r²SCAN predicts that a random mixed crystal of Cu0.746Ag0.254 (space group Fm-3m) has an average Cu–Cu nearest-neighbor distance of 2.60 angstrom, a mean separation between nearest-neighbor copper and silver atoms of 2.68 angstrom and an average Ag–Ag nearest-neighbor distance of 2.75 angstrom.

r2SCAN+U predicts that a random mixed crystal of LuV0.375Ni0.625O3 (space group Pnma) has a mean separation between nearest-neighbor vanadium and oxygen atoms of 1.91 angstrom and a mean separation between nearest-neighbor nickel and oxygen atoms of 2.06 angstrom.

r2SCAN+rVV10 gives a random mixed crystal of Ge0.933Ru0.067Te (space group R3m) a mean separation between nearest-neighbor germanium and tellurium atoms of 3.01 angstrom and a mean separation between nearest-neighbor ruthenium and tellurium atoms of 2.75 angstrom.

r2SCAN+rVV10 gives a random alloy of Hg0.486Cd0.514Te (space group F-43m) a mean separation between nearest-neighbor mercury and tellurium atoms of 2.83 angstrom and a mean separation between nearest-neighbor cadmium and tellurium atoms of 2.82 angstrom.

r²SCAN gives a random mixed crystal of Y0.667Sc5.333WO12 (space group R-3) a mean separation between nearest-neighbor yttrium and oxygen atoms of 2.25 angstrom and a mean separation between nearest-neighbor scandium and oxygen atoms of 2.13 angstrom.

r²SCAN predicts that a random alloy of Y1.5Ca0.5Ru2O7 (space group Fd-3m) has a mean separation between nearest-neighbor yttrium and oxygen atoms of 2.39 angstrom and a mean separation between nearest-neighbor calcium and oxygen atoms of 2.47 angstrom.

r²SCAN gives a random alloy of Ni0.5Fe0.5Al (space group Pm-3m) a mean separation between nearest-neighbor nickel and aluminum atoms of 2.49 angstrom and a mean separation between nearest-neighbor iron and aluminum atoms of 2.51 angstrom.

r²SCAN predicts that a random mixed crystal of Zn(Ta0.75Sb0.25)2O6 (space group P42/mnm) has a mean separation between nearest-neighbor tantalum and oxygen atoms of 1.99 angstrom and a mean separation between nearest-neighbor antimony and oxygen atoms of 1.99 angstrom.

r²SCAN predicts that a random mixed crystal of Nb2Ga0.5Sn0.5C (space group P63/mmc) has a mean separation between nearest-neighbor niobium and gallium atoms of 2.90 angstrom, a mean separation between nearest-neighbor niobium and tin atoms of 2.92 angstrom, an average Ga–Ga nearest-neighbor distance of 3.13 angstrom, a mean separation between nearest-neighbor gallium and tin atoms of 3.19 angstrom and an average Sn–Sn nearest-neighbor distance of 3.25 angstrom.

r²SCAN predicts that a random mixed crystal of Ir0.492Au0.508 (space group Fm-3m) has an average Ir–Ir nearest-neighbor distance of 2.74 angstrom, a mean separation between nearest-neighbor iridium and gold atoms of 2.86 angstrom and an average Au–Au nearest-neighbor distance of 2.83 angstrom.

r²SCAN gives a random mixed crystal of (Gd0.25Dy0.75)2O3 (space group Ia-3) a mean separation between nearest-neighbor gadolinium and oxygen atoms of 2.32 angstrom and a mean separation between nearest-neighbor dysprosium and oxygen atoms of 2.28 angstrom.

r²SCAN predicts that a random alloy of Sc0.5Mg0.5Se (space group Fm-3m) has a mean separation between nearest-neighbor scandium and selenium atoms of 2.76 angstrom and a mean separation between nearest-neighbor magnesium and selenium atoms of 2.72 angstrom.

r²SCAN predicts that a random mixed crystal of LaLuO3 (space group Ia-3) has a mean separation between nearest-neighbor lanthanum and oxygen atoms of 2.42 angstrom and a mean separation between nearest-neighbor lutetium and oxygen atoms of 2.26 angstrom.

r²SCAN gives a random mixed crystal of Sc0.75In0.25NbO4 (space group P2/c) a mean separation between nearest-neighbor scandium and oxygen atoms of 2.12 angstrom and a mean separation between nearest-neighbor indium and oxygen atoms of 2.16 angstrom.

r2SCAN+rVV10 gives a random mixed crystal of AgIn0.625Ga0.375Se2 (space group I-42d) a mean separation between nearest-neighbor indium and selenium atoms of 2.59 angstrom and a mean separation between nearest-neighbor gallium and selenium atoms of 2.42 angstrom.